ZrS$_3$ (zirconium trisulphide) (space group P2$_1$/m, no. 11) by r2SCAN+rVV10 -> hole DOS effective mass 2.2 m_0, N$_v$ at 300 K 8.2e+19 cm^-3, energy separation ΔE to the next valence band 0.00 eV
CuBrCl (space group Cmc2$_1$, no. 36) by r2SCAN+rVV10 -> hole DOS effective mass 7.8 m_0, N$_v$ at 300 K 5.5e+20 cm^-3, valence-band separation E$_{v1}$ − E$_{v2}$ within the VBM spin channel 0.00 eV
TlTaOBr$_2$Cl$_2$ (space group C2, no. 5) by r2SCAN+rVV10 -> hole DOS effective mass 0.75 m_0, N$_v$ at 300 K 1.6e+19 cm^-3, energy separation ΔE to the next valence band 0.52 eV
LiScGeS3 (space group P21/m) by r2SCAN+rVV10 -> hole DOS effective mass 3.3 m_0, N$_v$ at 300 K 1.5e+20 cm^-3, energy separation ΔE to the next valence band 0.73 eV
indium neptunium iodide InNpI$_6$ (space group C2, no. 5) by r2SCAN+rVV10 -> hole DOS effective mass 7.1 m_0, N$_v$ at 300 K 4.8e+20 cm^-3, valence-band separation E$_{v1}$ − E$_{v2}$ within the VBM spin channel 0.10 eV